Simulation summary

r2SCAN gives Sr₂OsN₂ in No. 12 an energy above hull of 138 meV/atom, a cohesive energy of 4.81 eV/atom, a states at Fermi level of 0.37 per eV per atom, an unenhanced Sommerfeld coefficient of 4.30 mJ/(mol K²), a density of 7.16 g/cm³ and a formation energy with spin-orbit coupling of -0.549 eV/atom.
r2SCAN gives Sr₂Pd₄Al₃ in No. 64 an energy above hull of 62 meV/atom, a cohesive energy of 4.16 eV/atom, a states at Fermi level of 0.42 per eV per atom, an unenhanced Sommerfeld coefficient of 8.91 mJ/(mol K²) and a density of 6.49 g/cm³.